Computed values

1. Rh3MnSb4 (P-31m): r²SCAN+rVV10 density 9.09 g/cm³, energy above competing phases 60 meV/atom, cohesive energy 4.47 eV/atom, states at Fermi level 0.47 per eV per atom
2. WTi3Sc4N8 (R-3m): r²SCAN density 6.23 g/cm³, cohesive energy 6.64 eV/atom, states at Fermi level 0.35 per eV per atom
3. IrAuSe4 (P2/m), spin polarisation off: r²SCAN+rVV10 density 9.07 g/cm³, cohesive energy 3.99 eV/atom
4. HgCaSrGe (I-4m2): r²SCAN density 6.052 g/cm³, mean distance to the nearest neighbour 3.294 Å, mean distance from Sr to its 8 nearest neighbours 3.294 Å, mean distance from Ca to its 8 nearest neighbours 3.294 Å
5. CoMg2B6 (Pmma): PBEsol density 3.69 g/cm³, energy above competing phases 28 meV/atom, states at Fermi level 0.18 per eV per atom
6. Ca2Ge3O8 (C2/m): r²SCAN density 4.66 g/cm³, energy above competing phases 15 meV/atom, cohesive energy 5.30 eV/atom
7. zinc-blende ZnS (F-43m): r²SCAN+rVV10 density 4.18 g/cm³, energy above competing phases -571 meV/atom, cohesive energy 3.34 eV/atom; vs lab value: density 4.087 g/cm³ (cubic (-43m), single crystal), cohesive energy 609 kJ/mol, or 3.16 eV per atom (zinc blende)
8. Zn5Au6Zr (Cmmm): r²SCAN density 13.4 g/cm³
9. melt-quenched amorphous (SiO2)0.689(P2O5)0.111(ZnO)0.2: r²SCAN+rVV10 (remark: a learned potential made the glass) density 2.67 g/cm³
10. monoclinic MoGd2O6: r²SCAN+U density 7.07 g/cm³, energy above competing phases -51 meV/atom
11. Mo2VLa2TlO12 (C2/c): PBEsol density 5.88 g/cm³, energy above competing phases 28 meV/atom
12. melt-quenched amorphous (SiO2)0.903(GeO2)0.072(B2O3)0.026: r²SCAN+rVV10 (remark: a learned potential made the glass) density 2.359 g/cm³, Young's modulus 69.215 GPa, mean coordination of the cations 3.951, mean bond length 1.620 Å, formation energy -2.861 eV/atom
13. ordered Ge0.125Si0.875 (P-43m): r²SCAN density 2.74 g/cm³, energy above competing phases 4 meV/atom, cohesive energy 4.57 eV/atom
14. GaLaAsF (P4/nmm): r²SCAN density 6.080 g/cm³, mean distance to the nearest neighbour 2.753 Å, lattice constant a 3.955 Å, lattice constant c 10.57 Å, mean distance from the Ga site to its 4 nearest neighbours 2.796 Å
15. a-Fe77B23 (at.%): r²SCAN (remark: a learned potential made the glass) density 7.304 g/cm³, mean coordination 12.14, mean bond length 2.453 Å, formation energy 0.016 eV/atom
16. KSbO2 (Pbcm): r²SCAN+rVV10 density 4.03 g/cm³, energy above competing phases 26 meV/atom, cohesive energy 4.00 eV/atom
17. Os8Ta12C11 (P-3): r²SCAN density 16.86 g/cm³, energy above competing phases 28 meV/atom, cohesive energy 8.37 eV/atom, states at Fermi level 0.35 per eV per atom
18. LaTe3 (Cmcm): rev-vdW-DF2 density 6.74 g/cm³, energy above competing phases -11 meV/atom, states at Fermi level 0.25 per eV per atom; vs lab value: density 6.88 g/cm³ (orthorhombic (pseudotetragonal))
19. ordered V3Sn0.75Ge0.25 (Pmmm): r²SCAN density 7.25 g/cm³
20. Ni2B (Fddd): r²SCAN density 8.31 g/cm³, energy above competing phases 24 meV/atom, cohesive energy 5.43 eV/atom, states at Fermi level 0.62 per eV per atom; vs lab value: Ni2B (CuAl2 type, I4/mcm): density 7.9 g/cm³
21. Fe2O13N4 (C2): r²SCAN+U+rVV10 density 2.52 g/cm³, energy above competing phases 32 meV/atom
22. W2Pb2N5 (C2/m): PBEsol density 9.614 g/cm³, mean distance to the nearest neighbour 2.018 Å, lattice constant a 12.04 Å, lattice constant b 3.713 Å, lattice constant c 6.593 Å, β of the conventional cell 92.73 °
23. melt-quenched amorphous (HfO2)0.684(Nb2O5)0.151(Al2O3)0.092(La2O3)0.072: r²SCAN+rVV10 (remark: a learned potential made the glass) density 7.15 g/cm³
24. CdLi2Si (F-43m): r²SCAN+rVV10 density 4.05 g/cm³, energy above competing phases 7 meV/atom, cohesive energy 2.58 eV/atom
25. TiMg2O4 (Pnma): r²SCAN density 3.41 g/cm³, energy above competing phases 68 meV/atom, cohesive energy 5.88 eV/atom; vs lab value: TiMg2O4 (Fd-3m): density 3.52 g/cm³ (293 K)
26. ordered CdTe0.5Se0.5 (P-4m2): r²SCAN density 5.62 g/cm³, energy above competing phases 15 meV/atom, cohesive energy 2.39 eV/atom
27. Al3SbBr6 (P21): r²SCAN+rVV10 density 3.49 g/cm³, energy above competing phases 60 meV/atom, cohesive energy 3.28 eV/atom
28. PdTa2O6 (Immm): r²SCAN+rVV10 density 8.57 g/cm³, energy above competing phases 81 meV/atom, cohesive energy 6.74 eV/atom
29. Zr2TlC (R-3m): r²SCAN density 8.95 g/cm³, energy above competing phases 16 meV/atom, cohesive energy 6.01 eV/atom, states at Fermi level 0.28 per eV per atom; vs lab value: Zr2TlC (M2AX (211 MAX phase), P63/mmc): density 9.17 g/cm³ (theoretical density from lattice parameters)
30. Zn7Ba6F26 (C2/m): r²SCAN+rVV10 density 5.47 g/cm³, energy above competing phases -1 meV/atom, cohesive energy 4.63 eV/atom
31. SnCd2Rb2Te4 (C2/m): r²SCAN density 5.124 g/cm³, mean distance to the nearest neighbour 3.067 Å, lattice constant a 17.25 Å, lattice constant b 4.661 Å, lattice constant c 8.753 Å, β of the conventional cell 109.3 °
32. Co3TcTh (P-6m2): r²SCAN density 10.08 g/cm³, energy above competing phases 310 meV/atom, cohesive energy 5.05 eV/atom, states at Fermi level 1.31 per eV per atom